When WSeTe in P63mc is calculated with rev-vdW-DF2, the volume of the unit cell (Z = 2) is 137.2 Å³. We ran LAK on alpha-strontium monoaluminate and found that its conventional cell volume (28 atoms) is 389.2 Å³.